Co₉Hf₂Y (R-3m, no. 166) / phonons alone in PBEsol, with the spins held in order, at 300 K / phonon-limited electron MFP at room temperature: 5.4 nm / phonon-limited electrical resistivity at room temperature: 63.28 μΩ cm